## ML BiOI/Ga(010) interface
r²SCAN+rVV10 results
unrelaxed work of separation: 0.263 J/m²
spacing: 3.49 Å
work function of the contact: 4.89 eV

## Ta2CoAl3 (R-3m, rhombohedral), at 5 GPa
BEEF-vdW results
volume: 14.4 Å³/atom

## Fe3Co5 (Amm2, orthorhombic)
r2SCAN meta-GGA results
net moment: 2.25 μB/atom

## CuCd2GaTe4 (I-42m, tetragonal), n-type conduction
r²SCAN + spin-orbit coupling results
remark: The undoped crystal's own electrons and holes change the coefficient by 10 μV/K or more up to 10¹⁸ per cm³ at 900 K, and the second set's often at heavier doping and lower temperature too. Those values hang on the gap, and on giving electrons and holes the same relaxation time. r2SCAN usually makes a gap too narrow. HSE06 gives these bands a gap of 1.09 eV
Seebeck coefficient at 300 K (doping 1e+18 per cm³): -182 μV/K
Seebeck coefficient at 300 K (doping 1e+19 per cm³): -68 μV/K
Seebeck coefficient at 300 K (doping 1e+20 per cm³): -57 μV/K